DFT results

According to HSE06 hybrid DFT, Li_i in scandium(III) selenide (Sc2Se3) [Fddd] has a transition level above valence band (+1/0) of 1.44 eV and a transition level below conduction band (+1/0) of 0.02 eV.

According to DD-RSH-CAM, Pd on Zr's site in ZrO2 [P42/nmc] has a transition level above valence band (+4/+3) of 1.32 eV, a transition level below conduction band (+4/+3) of 5.33 eV, a transition level above valence band (0/-1) of 2.78 eV, a transition level below conduction band (0/-1) of 3.88 eV, a transition level above valence band (-1/-2) of 2.85 eV and a transition level below conduction band (-1/-2) of 3.80 eV.

At the HSE06 hybrid DFT level, electrons trapped by the film itself in a-O-Hf (33.3 at.% Hf, balance O) (mean over sites) (remark: this method failed its lab check; a learned potential made the glass) shows a transition level above valence band (0/-1) of 5.04 eV, a transition level below conduction band (0/-1) of 0.61 eV, a transition level above valence band (-1/-2) of 4.87 eV, a transition level below conduction band (-1/-2) of 0.78 eV, a transition level above valence band (0/-2) of 4.96 eV and a transition level below conduction band (0/-2) of 0.69 eV.

According to r2SCAN+rVV10 with HSE06 band edges, O_Te in BiSiTe3 [P-31m] (remark: further charges may be stable) has a transition level above valence band (0/-2) of 0.81 eV and a transition level below conduction band (0/-2) of 0.37 eV.

At the HSE06 hybrid DFT level, F on O's site in CaHAsO4·H2O [Pbcn] (site 8d at 0.11 0.01 0.66) shows a transition level above valence band (+1/-1) of 3.91 eV and a transition level below conduction band (+1/-1) of 2.36 eV.

According to r2SCAN with HSE06 band edges, V_Al in rhombohedral lanthanum aluminate [R-3c] (remark: further charges may be stable) has a transition level above valence band (+3/+1) of 0.47 eV, a transition level below conduction band (+3/+1) of 4.84 eV, a transition level above valence band (+1/-2) of 1.04 eV, a transition level below conduction band (+1/-2) of 4.27 eV, a transition level above valence band (-2/-3) of 1.14 eV and a transition level below conduction band (-2/-3) of 4.17 eV.

According to DD-RSH-CAM, V_Be in ordered BeSnAs1.5P0.5 [C2] has a transition level above valence band (+2/+1) of 0.44 eV, a transition level below conduction band (+2/+1) of 0.94 eV, a transition level above valence band (-1/-2) of 0.54 eV and a transition level below conduction band (-1/-2) of 0.84 eV.

At the DD-RSH-CAM level, Li_Mg in calcium magnesium pyrophosphate (CaMgP2O7) [P-1] (remark: further charges may be stable) shows a transition level above valence band (0/-1) of 2.40 eV and a transition level below conduction band (0/-1) of 7.33 eV.